According to r2SCAN, RhSbS (P213) has an electron density of states mass of 6.6 m_e, an effective density of conduction states at 300 K of 4.2e+20 per cm³, a distance to the next conduction band of 0.00 eV, a hole mass of 0.47 m_e, a hole density of states mass of 2.4 m_e and an effective density of valence states at 300 K of 9.5e+19 per cm³. According to r2SCAN, Lu2Ru2O7 (Fd-3m) has an electron density of states mass of 1.2 m_e, an effective density of conduction states at 300 K of 3.2e+19 per cm³, a distance to the next conduction band of its spin of 0.29 eV, a hole mass of 2.0 m_e, a hole density of states mass of 1.8 m_e and an effective density of valence states at 300 K of 6.2e+19 per cm³. At the r2SCAN+rVV10 level, TlInCl2 (P4mm) shows an electron density of states mass of 1.0 m_e, an effective density of conduction states at 300 K of 2.6e+19 per cm³, a distance to the next conduction band of 0.44 eV, a hole mass of 1.7 m_e, a hole density of states mass of 4.1 m_e and an effective density of valence states at 300 K of 2.1e+20 per cm³. According to r2SCAN+rVV10, C8H20AgBiI5N (P-1, triclinic) has an electron density of states mass of 4.8 m_e, an effective density of conduction states at 300 K of 2.6e+20 per cm³, a distance to the next conduction band of 0.00 eV, a hole mass of 3.7 m_e, a hole density of states mass of 4.0 m_e and an effective density of valence states at 300 K of 2e+20 per cm³. At the r2SCAN+rVV10 level, Cd(CH4N2S)2(SCN)2 (P-1, triclinic) shows an electron density of states mass of 3.0 m_e, an effective density of conduction states at 300 K of 1.3e+20 per cm³, a distance to the next conduction band of 0.37 eV, a hole mass of 8.0 m_e, a hole density of states mass of 12 m_e and an effective density of valence states at 300 K of 1.1e+21 per cm³. At the r2SCAN+rVV10 level, BiOF (Pnma, orthorhombic) shows an electron density of states mass of 2.7 m_e, an effective density of conduction states at 300 K of 1.1e+20 per cm³, a distance to the next conduction band of 0.00 eV, a hole mass of 3.2 m_e, a hole density of states mass of 5.8 m_e and an effective density of valence states at 300 K of 3.5e+20 per cm³. According to r2SCAN, Gd3Al4AmO12 (Pm) has an electron density of states mass of 5.1 m_e, an effective density of conduction states at 300 K of 2.9e+20 per cm³, a distance to the next conduction band of its spin of 1.98 eV, a distance to the conduction bottom of the other spin of 2.13 eV, a hole mass of 18 m_e and a hole density of states mass of 5.8 m_e.